Computed values

CaCuGe2 (space group Cmcm) by r2SCAN+rVV10 → work of adhesion to sapphire(0001) (r2SCAN+rVV10) 1.52 J/m^2